DFT results

r2SCAN+rVV10 predicts that (SnO2)0.682(Ga2O3)0.176(WO3)0.141 glass (remark: a learned potential made the glass; this method failed its lab check; its conductivities tend to be low) has a Allen-Feldman thermal conductivity at 300 K of 0.774 W/(m K) and a thermal diffusivity at 300 K of 0.316 mm²/s.
r2SCAN predicts that La2Pd5Pt5 in Pmmm, no. 47 has an elastic constant (C44) of 59.8 GPa, an elastic constant (C55) of 54.5 GPa and an elastic constant (C66) of 63.3 GPa.
HSE06 predicts that N_i migration in aluminum oxide (Al2O3) (θ-phase, q = -3) (remark: this method missed its lab check) has a migration barrier (along [0 1 0]) of 1.53 eV.
PBEsol predicts that EuCd in Pm-3m has a plasma energy (carriers by spin, each) of 2.4 eV, a states at Fermi level (carriers by spin, each) of 0.43 per eV per atom, an electron phonon coupling lambda (carriers by spin, each) of 0.18 and a transport electron phonon coupling (carriers by spin, each) of 0.21.
PBEsol gives KFeO6Cl in P312, no. 149 a lowest optical phonon at the zone centre (negative if imaginary) of 101.0 cm⁻¹.
r2SCAN gives CaScPdPt in F-43m, no. 216 an energy of formation of -0.92 eV per atom.
PBEsol predicts that Co-site Ga (Ga_Co) in Heusler MnCo2Sn (dopant: Ga, 25%) has a density of states within about 0.4 eV of the Fermi level of 0.556 states/eV per atom, a spin polarisation near the Fermi level of -19.16 %, a net spin moment of the cell of 9.903 μB and a largest spin moment on one atom of 3.303 μB.
r2SCAN predicts that barite-type calcium sulphate has a field gradient Vzz (Ca) of -2.94 ×10²¹ V/m², a field gradient's asymmetry (Ca) of 0.52, a quadrupole coupling size (Ca) of 2.90 MHz, a highest NQR line (Ca) of 0.604 MHz, a field gradient Vzz (S) of -0.39 ×10²¹ V/m² and a field gradient's asymmetry (S) of 0.24.
r2SCAN+rVV10 predicts that LiAuIn2Se4 in I-42m, no. 121 has a distance to the next valence band of 0.00 eV.
r2SCAN gives arsenopyrite-type cobalt diantimonide a net moment of 0.00 μB per atom.
HSE06 with spin–orbit coupling predicts that holes in CaSb2Te4 in R-3m has a highest power factor over relaxation time (300 K) of 3.7 ×10¹⁰ W/(m K² s).
r2SCAN+rVV10 gives Ta3TeBr7 in Cm, no. 8 a field gradient Vzz (Te) of 1.83 ×10²¹ V/m² and a field gradient's asymmetry (Te) of 0.03.
r2SCAN gives NiCu3Al4 in P4/mmm an absorption of a small sphere in water (400 to 700 nm) of 12 μm²/μm³ and an absorption of a small sphere in water (700 to 1350 nm) of 3.6 μm²/μm³.
r2SCAN gives NiPdAuZn in F-43m, no. 216 a nearest neighbours (Ni–Au) of 2.63 Å, a nearest neighbours (Ni–Pd) of 2.63 Å and a nearest neighbours (Pd–Zn) of 2.63 Å.
r2SCAN+rVV10 gives (Al2O3)0.82(La2O3)0.18 glass (remark: a learned potential made the glass) a Cahill-Pohl minimum thermal conductivity at 300 K of 1.2 W/(m K), a Cahill-Pohl minimum thermal conductivity at high temperature of 1.4 W/(m K), a longitudinal speed of sound of 6.50 km/s and a transverse speed of sound of 3.48 km/s.
r2SCAN+rVV10 predicts that Rb2SeBr4Cl2 in I4/mmm, no. 139 has a quadrupole coupling size (Cl) of 42.3 MHz and a highest NQR line (Cl) of 21.1 MHz.